At the DFT (r2SCAN) level, ScCuZnIn in F-43m (remark: metallic, and in good metals electrons carry most of the heat) shows a Pugh ratio (K/G) of 2.09, a longitudinal speed of sound of 4.71 km s⁻¹, a transverse sound velocity of 2.55 km s⁻¹, a mean sound velocity v_m of 2.84 km s⁻¹, a T_Debye of 330 K and a κ_min of 0.83 W m⁻¹ K⁻¹.
At the DFT (r2SCAN) level, Ir5PdAl6 in Cmmm shows an elastic constant C44 of 129 GPa, an elastic constant C55 of 130 GPa and an elastic constant C66 of 5.1 GPa.
At the LAK level, titanium nitride (TiN) (+1% isotropic strain within the (111) plane) shows a density of states within about 0.2 eV of the Fermi energy of 0.436 states/eV per atom, an average band velocity magnitude at E_F of 6.897 10⁵ m/s, an energy difference ΔE with respect to the unstrained lattice of 3.901 meV/atom and a mean in-plane stress (negative in compression) of 5.778 GPa.
At the DFT (r2SCAN) level, aluminum chromium vanadium sulfide (AlCr3VS8) in R3m, rhombohedral shows a first-order pressure coefficient of the electronic gap of -9.8 meV/GPa, a calculated volume deformation potential of the band gap a_V of 0.67 eV, a calculated a_V (lowest direct gap) of 0.67 eV, a volume dependence of the magnetic moment, ∂ln m/∂ln V of 0.45 and a bulk modulus (K) of 68.3 GPa.
At the perturbation theory (r²SCAN) level, Sn3O4 in P42/mbc (temperature: 900, bands: hse06, carriers: holes, doping: 19) shows an ε_∞ used in AMSET of 5.1.
At the TASK level, iron tantalum niobium oxide (FeTaNbO6) in Cm, monoclinic (FM configuration) shows a net spin moment of 0.44 μB/atom.
At the SG4 level, Rh-site Pt (next to 10 Ir and 2 Rh) in intermetallic Ir5Rh3 in Cmmm, orthorhombic (1 out of 12) (remark: doubtful: it includes the strain energy of another functional's geometry) shows a ΔE_sub of 0.30 eV.
At the DFT (r2SCAN) level, LiSiF5 in C2/c shows a minimum silicon–fluorine bond distance d_min of 1.65 angstrom and a minimum lithium–fluorine bond distance d_min of 1.84 angstrom.
According to the study of doping limits (r²SCAN, against HSE06's band edges), PbAs2O6 in P-31m, trigonal has a p-type doping limit relative to the valence band maximum of 0.61 eV and an n-type dopability limit below the conduction-band minimum (CBM) of 1.03 eV.
According to hybrid DFT (HSE06), Sc-site Mg in yttrium scandium nitride (YSc5N6) in C2/m, monoclinic (4g site at (0, 0.33, 0)) has a transition level ε(0/-1) measured from the VBM of 0.00 eV and a transition level ε(0/-1) measured down from the CBM of 0.95 eV.
At the r²SCAN+rVV10 level, rubidium magnesium scandium bromide (RbMgScBr6) in P-31c, trigonal shows a main component V_zz of the EFG tensor at Br of -11.5 ×10²¹ V/m², a (V_xx − V_yy)/V_zz at the Br site of 0.55, a magnitude of C_Q(Br) of 86.1 MHz and a highest-frequency Br NQR line of 45.2 MHz.
At the r²SCAN+rVV10 with HSE06 band edges level, Ca on Y's site in YMgAlSe4 in Imma (in the growth that favours it most) (remark: further charges may be stable) shows a midgap formation energy of 0.92 eV.
According to DFT (r2SCAN), intermetallic Zr5Ru6Zn in Immm, orthorhombic has a D(E_F) of 0.36 per eV per atom.
According to DFT (r2SCAN), MgRh2Ga in P4/mmm has a shear elastic modulus of 91.4 GPa, an E-modulus of 233 GPa, a ν of 0.28, a theoretical density of 8.97 g cm⁻³, a bulk modulus (K) of 173 GPa and a universal anisotropy index A^U of 0.04.
At the hybrid DFT (HSE06) level, Ba-site La in barium strontium oxide (BaSrO2) in R-3m, rhombohedral shows a transition level ε(+1/0) measured from the VBM of 4.00 eV and a transition level ε(+1/0) measured down from the CBM of 0.00 eV.
According to HSE06 with spin–orbit coupling, silver mercury indium sulfide (AgHg2InS4) in I-42m, tetragonal has an intrinsic a-axis thermopower at 600 K of -565 μV K⁻¹, an intrinsic a-axis thermopower at 900 K of -363 μV K⁻¹, a Seebeck coefficient along c at zero doping and T = 600 K of -552 μV K⁻¹ and a Seebeck coefficient along c at zero doping and T = 900 K of -356 μV K⁻¹.
At the r²SCAN+rVV10 and r²SCAN level, GeSbP in Pm (remark: signs depend on the cell's orientation) shows a d11 coefficient of -5.7 pC/N, a d12 coefficient of -0.9 pC/N, a d13 coefficient of 1.1 pC/N, a d15 coefficient of 0.5 pC/N, a d24 coefficient of 2.3 pC/N and a d26 coefficient of -2.6 pC/N.
According to DFT (r2SCAN), intermetallic Sc2Pd6Al in R-3m, rhombohedral has a reflectivity (450 nm) of 58 %, a reflectivity (550 nm) of 59 %, a reflectivity (633 nm) of 55 % and a reflectivity (650 nm) of 54 %.
At the DFT (r2SCAN) level, selenium occupying the nitrogen site at the boundary between the In0.25Ga0.75N layer and the underlying GaN(0001) (2.85×10¹⁴ cm⁻²) shows a segregation energy E_seg from the GaN interior of -0.50 eV, a segregation energy E_seg from the In0.25Ga0.75N interior of -0.15 eV and an energy of partitioning from GaN into In0.25Ga0.75N of -0.35 eV.
According to DFT (PBEsol), Ge-site Ga in scandium ruthenium germanide (ScRu2Ge2) in I4/mmm, tetragonal (dopant: Ga, 25%) has a density of states within about 0.4 eV of the Fermi energy of 0.657 states/eV per atom.
According to PET-OMat-S (machine-learned potential), InAlNSb in P2_1/m, monoclinic has a formation enthalpy of -0.25 eV per atom.
At the DFT (r2SCAN) level, YH3 in P-3c1 shows a K_0 of 82 GPa. In experiments on it, the bulk modulus is 71.9 GPa (hexagonal (hcp metal sublattice), pressure derivative 5.0, equation of state fit).
At the DFT (PBEsol) level, lithium niobium oxide (LiNbO3) in R-3c, rhombohedral (using the LiUO3 cell parameters) shows a c33 of 197.7 GPa, a c44 of 95.06 GPa, a ν (Hill average) of 0.036, a longitudinal sound velocity v_l (polycrystalline) of 6.259 km s⁻¹, a transverse elastic wave velocity in the polycrystal of 4.342 km s⁻¹ and a Debye characteristic temperature from elastic data of 602.6 K. Measurements on unstrained LiNbO3 (R3c) find a Poisson's ratio of 0.25 and a Debye temperature of 572.2 K (298 K, from elastic constants, Hill average from single-crystal elastic constants, ultrasonic pulse). Measurements on unstrained LiNbO3 (trigonal, R3c) find a longitudinal speed of sound of 6.617 km/s (single crystal, 293 K, Hill average of single-crystal constants, adiabatic, resonance) and a transverse speed of sound of 3.777 km/s (single crystal, 293 K, Hill average of single-crystal constants, adiabatic, resonance).
At the DFT (r2SCAN) level, niobium aluminum carbide (Nb3AlC2) in P6_3/mmc, hexagonal (remark: metallic, and in good metals electrons carry most of the heat) shows a Wiedemann–Franz estimate of κ_e at T = 300 K of 13 W m⁻¹ K⁻¹, a Pugh ratio (K/G) of 1.44, a longitudinal speed of sound of 7.78 km s⁻¹, a transverse sound velocity of 4.68 km s⁻¹, a mean sound velocity v_m of 5.17 km s⁻¹, a T_Debye of 648 K and a κ_min of 1.7 W m⁻¹ K⁻¹.
According to r²SCAN+rVV10, Nb2C(100)/hexagonal Co(10-11) has an ideal work of separation (W_sep) of 3.94 J m⁻², a d_min (film–substrate) of 2.00 angstrom and a V_CPD of -1.34 eV.
According to DFT (r2SCAN), TaRuRhZn in F-43m has a cell volume per atom of 14.5 Å³/atom.
At the DFT (r2SCAN) level, the (210) surface of titanium iridium silicide (TiIrSi) in Pnma, orthorhombic (Si-terminated, with Ti beneath) shows an isotropic surface stress f (tensile positive) of 2.4 N/m.
According to r²SCAN+rVV10, C32H28Cu2N4O12 in P-1, triclinic has a calculated E_gap of 1.87 eV.
At the DFT (r2SCAN) level, La on Al's site next to Mg on Al's site in alpha-Al2O3 in R-3c (remark: the host may rearrange around La_Al–Mg_Al(+1)) shows a transition level ε(+2/+1) measured from the VBM of -0.36 eV and a transition level ε(+1/0) measured from the VBM of 0.13 eV.
According to r²SCAN with spin–orbit coupling, holes in MgSc2O4 in Fd-3m has a thermopower at 900 K for a doping level of 1e+18 cm⁻³ of 882 μV K⁻¹, a thermopower at 900 K for a doping level of 1e+19 cm⁻³ of 684 μV K⁻¹, a thermopower at 900 K for a doping level of 1e+20 cm⁻³ of 486 μV K⁻¹ and a thermopower at 900 K for a doping level of 1e+21 cm⁻³ of 289 μV K⁻¹.
At the DFT (PBEsol) level, intermetallic Co4NiCu5 in Cm, monoclinic (-1.2% isotropic strain within the (100) plane) shows a net spin moment of 0.64 μB/atom.
At the DFT (r2SCAN) level, lanthanum cobalt gold nitride (La2CoAuN) in P4/mmm, tetragonal shows a magnitude of the Co spin magnetic moment with spin-orbit coupling of 1.50 Bohr magnetons.